With r2SCAN, we obtain for Zn9Hf2La in R-3m a D(EF) with spin-orbit interaction of 0.49 per eV per atom and an E_coh (SOC) of 2.74 eV/atom.
With r2SCAN, we obtain for Sn6CuY2 in Cmmm a D(EF) with spin-orbit interaction of 0.28 per eV per atom.
With r2SCAN+rVV10, we obtain for NiLa2Sb4 in P-4m2 a D(EF) with spin-orbit interaction of 0.50 per eV per atom.
With r2SCAN, we obtain for Sn2Cd2BaNa2 in R-3m a D(EF) with spin-orbit interaction of 0.12 per eV per atom.
With r2SCAN, we obtain for GaPtCu2 in P4/mmm a D(EF) with spin-orbit interaction of 0.42 per eV per atom.
With r2SCAN+rVV10, we obtain for BiPd4Sb12 in Im-3 a D(EF) with spin-orbit interaction of 0.53 per eV per atom.
With r2SCAN, we obtain for Co7Mn2Hf3 in R-3m a D(EF) with spin-orbit interaction of 0.77 per eV per atom and an E_coh (SOC) of 4.96 eV/atom.
With r2SCAN, we obtain for Al2Pt2Ni2MnTi in P-4m2 a D(EF) with spin-orbit interaction of 0.59 per eV per atom and an E_coh (SOC) of 5.06 eV/atom.
Calculations on ZnCuIrBa in R3m with r2SCAN yield a D(EF) with spin-orbit interaction of 0.51 per eV per atom.
With r2SCAN, we obtain for Fe8MnHf3 in R3m a D(EF) with spin-orbit interaction of 0.36 per eV per atom and an E_coh (SOC) of 5.05 eV/atom.
With r2SCAN+rVV10, we obtain for Pt3RhTe8 in R-3m a D(EF) with spin-orbit interaction of 0.26 per eV per atom.
With r2SCAN, we obtain for PuCu2Bi2O4S2 in I4/mmm a D(EF) with spin-orbit interaction of 0.42 per eV per atom.
With r2SCAN, we obtain for MgIrPtIn in F-43m a D(EF) with spin-orbit interaction of 0.46 per eV per atom.
With r2SCAN, we obtain for SnCu2S3 in Cc a D(EF) with spin-orbit interaction of 0.005 per eV per atom.
Calculations on SnIr4Mg5 in C2/m with r2SCAN yield a D(EF) with spin-orbit interaction of 0.37 per eV per atom.
With r2SCAN, we obtain for Ba2Ni4Ga3Sn in P-4m2 a D(EF) with spin-orbit interaction of 0.61 per eV per atom.
With r2SCAN+rVV10, we obtain for TlFr2Br4 in I4/mmm a D(EF) with spin-orbit interaction of 0.13 per eV per atom.
Calculations on Hf2As2TeS in Imm2 with r2SCAN yield a D(EF) with spin-orbit interaction of 0.08 per eV per atom.
With r2SCAN+rVV10, we obtain for Au4Sb2Te3 in C2/m a D(EF) with spin-orbit interaction of 0.47 per eV per atom.
With r2SCAN, we obtain for Ir2Ge3 in R-3c a D(EF) with spin-orbit interaction of 0.57 per eV per atom.
Calculations on 1T-PtSe2 in P-3m1 with r2SCAN+rVV10 yield a D(EF) with spin-orbit interaction of 0.09 per eV per atom.
With r2SCAN, we obtain for ReMnMg2N4 in I-42m a D(EF) with spin-orbit interaction of 0.27 per eV per atom.
With r2SCAN, we obtain for HfPSe in Immm a D(EF) with spin-orbit interaction of 0.12 per eV per atom.
With r2SCAN, we obtain for GaPtPd6 in P4/mmm a D(EF) with spin-orbit interaction of 1.03 per eV per atom.